First-principles data

| Compound | Functional | Remark | Result |
|---|---|---|---|
| Mo on BeTe(001) | r2SCAN with HSE06 band edges | this method failed a lab check: a barrier's change between two contacts on one III–V crystal; this method failed a lab check: a barrier's change between two nitrides or other such compounds on Si or Ge | electron barrier 2.38 eV; hole barrier 0.03 eV |
| rhombohedral Al2O3(01-12) contacted by orthorhombic NiGe(001) | r2SCAN+rVV10 with HSE06 band edges | this method failed a lab check: a barrier's change between two metals on one substrate | electron barrier 3.72 eV; hole barrier 4.47 eV |
| rhombohedral InF3(01-12) contacted by α2-Ti3Al(0001) | r2SCAN+rVV10 with HSE06 band edges | this method failed a lab check: a barrier's change between two metals on one substrate | electron barrier -0.03 eV; hole barrier 6.46 eV |
| amorphous In0.6Si0.4O1.7 on 4H-SiC | r2SCAN with hybrid band edges | a learned potential made the glass; this method failed a lab check: barrier for electrons | electron barrier -1.051 eV |
| amorphous Si0.7La0.3O1.85 on 4H-SiC | r2SCAN with hybrid band edges | a learned potential made the glass; this method failed a lab check: barrier for electrons | electron barrier 2.273 eV |
| rhombohedral InSe(0001) contacted by tetragonal TiAl(110) | r2SCAN+rVV10 with HSE06 band edges | this method failed a lab check: a barrier's change between two metals on one substrate | electron barrier 0.449 eV; hole barrier 0.675 eV |
| NiSi on BP(001) | r2SCAN with HSE06 band edges | this method failed a lab check: a barrier's change between two contacts on one III–V crystal; this method failed a lab check: a barrier's change between two nitrides or other such compounds on Si or Ge | electron barrier 1.36 eV; hole barrier 0.583 eV |
| hexagonal GaN(11-20) contacted by cubic ZrRu(110), fit 2 | r2SCAN+rVV10 with HSE06 band edges | this method failed a lab check: a barrier's change between two metals on one substrate | electron barrier 1.02 eV; hole barrier 2.18 eV |
| Immm Nb3B4(001) on F-43m BP(110) | r2SCAN+rVV10 with HSE06 band edges | this method failed a lab check: a barrier's change between two metals on one substrate | electron barrier 1.38 eV; hole barrier 0.57 eV |
| single-layer antimonene/Zr(0001) interface | r2SCAN+rVV10 with HSE06 band edges | the sheet didn't stay whole; this method failed a lab check: a barrier's change between two contacts, against spectra | electron barrier 0.973 eV; hole barrier 0.497 eV |
| trigonal PtS2(0001) contacted by hexagonal LiPd(0001) | r2SCAN+rVV10 with HSE06 band edges | this method failed a lab check: a barrier's change between two metals on one substrate | electron barrier 0.62 eV; hole barrier 0.58 eV |
| TiAl/β-Ga2O3(100) stack | r2SCAN with HSE06 band edges | this method failed its lab check | electron barrier 0.03 eV; hole barrier 4.16 eV |
| Sn on InGaP2(001) | r2SCAN with HSE06 band edges | this method failed a lab check: a barrier's change between two contacts on one III–V crystal; this method failed a lab check: a barrier's change between two nitrides or other such compounds on Si or Ge | electron barrier 0.67 eV; hole barrier 1.06 eV |
| ScB2/Cd2SeTe(001) stack | r2SCAN with HSE06 band edges | this method failed its lab check | electron barrier 0.06 eV; hole barrier 1.04 eV |
| cubic CaF2(111) contacted by tetragonal Sn(100) | r2SCAN+rVV10 with HSE06 band edges | this method failed a lab check: a barrier's change between two metals on one substrate | electron barrier 3.73 eV; hole barrier 5.77 eV |
| Au3In/InGaP2(001) stack | r2SCAN with HSE06 band edges | this method failed its lab check | electron barrier 1.03 eV; hole barrier 0.71 eV |
| amorphous Ga0.8Si0.2O1.6 on 4H-SiC | r2SCAN with hybrid band edges | a learned potential made the glass; this method failed a lab check: barrier for electrons | electron barrier -0.458 eV |
| Tl/GaSb(110) stack | r2SCAN with HSE06 band edges | this method failed a lab check: a barrier's change between two contacts on one III–V crystal; this method failed a lab check: a barrier's change between two nitrides or other such compounds on Si or Ge | electron barrier 0.48 eV; hole barrier 0.06 eV |
| CaPb3 on AlGaAs2(110) | r2SCAN with HSE06 band edges | this method failed its lab check | electron barrier 1.12 eV |
| cubic BeS(110) contacted by WC-type ZrTe(10-10) | r2SCAN+rVV10 with HSE06 band edges | this method failed a lab check: a barrier's change between two metals on one substrate | electron barrier 1.46 eV; hole barrier 2.62 eV |
| Pt2Si/Si(001) stack, with F segregated at the interface | r2SCAN with HSE06 band edges | this method failed its lab check | electron barrier 0.65 eV; hole barrier 0.47 eV |
| C2/m TaTe2(20-1) on P63/mmc WSe2(0001) | r2SCAN+rVV10 with HSE06 band edges | this method failed a lab check: a barrier's change between two metals on one substrate | electron barrier 1.07 eV; hole barrier 0.35 eV |
| Pmmn TaNi3(010) on I-4m2 KGa3(112) | r2SCAN+rVV10 with HSE06 band edges | this method failed a lab check: a barrier's change between two metals on one substrate | electron barrier 0.500 eV; hole barrier 0.0197 eV |
| YPt2 on 4H-SiC(0001) | r2SCAN with HSE06 band edges | this method failed its lab check | electron barrier 1.68 eV; hole barrier 1.46 eV |
| RuO2/Si(110) stack | r2SCAN with HSE06 band edges | this method failed a lab check: a barrier's change between two nitrides or other such compounds on Si or Ge | electron barrier -0.0798 eV; hole barrier 1.20 eV |
| Pm-3m TmIn3(111) on Pmc21 InGaN2(010) [wurtzite (10-10)] | r2SCAN+rVV10 with HSE06 band edges | this method failed a lab check: a barrier's change between two metals on one substrate; 4f levels left out | electron barrier 0.01 eV; hole barrier 1.59 eV |
| monolayer WSSe (S side down) on RhTe2 | r2SCAN+rVV10 with HSE06 band edges | this method failed a lab check: a barrier's change between two contacts, against spectra | electron barrier 0.873 eV; hole barrier 1.057 eV |
| trigonal Cs2PtC2(11-20) contacted by orthorhombic Mo2C(010) | r2SCAN+rVV10 with HSE06 band edges | this method failed a lab check: a barrier's change between two metals on one substrate | electron barrier 0.759 eV; hole barrier 0.755 eV |
| rhombohedral KErS2(10-14) contacted by cubic TiN(100) | r2SCAN+rVV10 with HSE06 band edges | this method failed a lab check: a barrier's change between two metals on one substrate; 4f levels left out | electron barrier 0.501 eV; hole barrier 2.70 eV |
| Cr3Ga on ZnO(10-10) | r2SCAN with HSE06 band edges | this method failed its lab check | electron barrier 0.01 eV; hole barrier 2.49 eV |
| FeB4/6H-SiC(0001) stack | r2SCAN with HSE06 band edges | this method failed its lab check | electron barrier 0.19 eV; hole barrier 2.72 eV |
| TiN(001) on Sc2Si2O7(110) (thortveitite structure) | r2SCAN+rVV10 with HSE06 band edges | - | electron barrier 1.40 eV |